First-principles data

According to r²SCAN, Ca₃TaNb₂N₆ (C2/m, #12) has an E_hull of 28 meV/atom, a cohesive energy of 6.05 eV atom⁻¹, a D(EF) of 0.38 per eV per atom, an unrenormalized Sommerfeld coefficient γ0 of 10.8 mJ/(mol K²), a ρ_calc of 6.54 g cm⁻³ and a formation energy with SOC of -1.398 eV atom⁻¹.
According to r²SCAN, MgIr₄Zn₈ (I4/mmm, #139) has an E_hull of 50 meV/atom, a cohesive energy of 3.50 eV atom⁻¹, a D(EF) of 0.29 per eV per atom, an unrenormalized Sommerfeld coefficient γ0 of 8.8 mJ/(mol K²), a ρ_calc of 10.88 g cm⁻³ and a formation energy with SOC of -0.262 eV atom⁻¹.